crystal; space group; method; result
CuTe (cupric telluride); P6_3/mmc; rev-vdW-DF2; "unit cell volume 82.21 Å³; number of formula units Z 2; volume per atom 20.55 Å³"
Fe3CoP2; Pmc2_1; PBE; "volume of the unit cell 130.1 Å³; number of formula units Z 2"
LiSr3AlSb2Se2; P2/m; r2SCAN; "conventional cell volume 526.7 Å³; number of formula units Z 2"
HfAuCu4; F-43m; MACE-MPA-0 (machine-learned potential); "unit cell volume 334.7 Å³; number of formula units Z 4"
C10H32CoN6O16S2; P-1; r²SCAN+U+rVV10; "unit cell volume 582.9 Å³; number of atoms in the cell 67"
Ac4N2S3; C2/m; r2SCAN; "conventional cell volume 508.5 Å³; number of formula units Z 2; volume per atom 28.25 Å³"
Be3CoS4; I-42m; r2SCAN; unit cell volume (16 atoms) 246.7 Å³
ordered AlP0.25As0.5Sb0.25; Pmm2; PBE; "volume of the conventional unit cell (8 atoms) 194.4 Å³; volume per atom 24.30 Å³"